ferroelectric orthorhombic HfO2, Sc substitutional on Hf next to a Ta substitutional on Hf / HSE06 / binding energy of the complex (EF at midgap, isolated defects minus complex) 0.25 eV / binding energy of the complex (neutral pair from neutral constituents, isolated defects minus complex) 4.20 eV